Al2NiTc2Cr4B6 in Cmmm | r2SCAN | net moment per formula unit: 0.00 μB